Calculations on LaZnGe (P63/mmc) with r²SCAN yield an elastic constant C33 of 122.3 GPa, an elastic constant C44 of 56.81 GPa, a Poisson's ratio (Hill average) of 0.199, a longitudinal speed of sound in a polycrystal of 4.840 km/s, a transverse speed of sound in a polycrystal of 2.968 km/s and an elastic Debye temperature of 342.3 K.
With r²SCAN, we obtain for the Rh-In-Bi compound RhInBi (F-43m) an electrons per atom (filled shells, Rh 4d) of 8.5, a band centre from the Fermi level (filled shells, Rh 4d) of -2.23 eV, an electrons per atom (filled shells, In 5s) of 1.2, a band centre from the Fermi level (filled shells, In 5s) of -5.73 eV, an electrons per atom (filled shells, In 5p) of 1.8 and an electrons per atom (filled shells, Bi 6s) of 1.7.
Calculations on the cesium calcium manganese bromide CsCaMnBr5 (C2/c) with r2SCAN+U+rVV10 yield a formation energy of -1.82 eV per atom.
Calculations on the Ag-Pd compound AgPd (P3m1) with WC yield a computed band gap of 0.00 eV.
Calculations on the 99Ru Mössbauer spectrum of Sc2RuPt (P4/mmm) with r²SCAN yield an isomer shift against Ru metal (Ru) of -0.22 mm/s, a quadrupole coupling (Ru) of -0.29 mm/s, a field gradient Vzz (Ru) of -3.80 ×10²¹ V/m² and a field gradient's asymmetry (Ru) of 0.00.
Calculations on the cesium scandium chromium telluride Cs3Sc2CrTe6 (C2/m) with r2SCAN+rVV10 yield a magnetic moment of 0.25 μB per atom.
Calculations on the Ca-Ni-Ga compound CaNi2Ga3 (Cmcm) with r²SCAN yield a states at the Fermi level of 0.48 per eV per atom.
With r²SCAN, we obtain for the cerium iron nitride Ce3FeN (Pm-3m) (remark: not the ground state; doubtful) a volume of 23.2 Å³ per atom.